Compound & Space group & Method & Isochoric molar heat capacity at 50 K [J/(mol K)] & Isochoric molar heat capacity at 100 K [J/(mol K)] & Isochoric molar heat capacity at 200 K [J/(mol K)] & Isochoric molar heat capacity at 298 K [J/(mol K)] & Isochoric molar heat capacity at 600 K [J/(mol K)] & Isochoric molar heat capacity at 1000 K [J/(mol K)] \\
\hline
orthorhombic TiOBr & Pmmn & r²SCAN+U+rVV10 & 15.6 & 33.3 & 54.6 & 63.3 & 71.4 & 73.5 \\
mitrofanovite Pt3Te4 & - & r²SCAN+rVV10 & 70.7 & 131.6 & 161.7 & 168.7 & 172.9 & 174.3 \\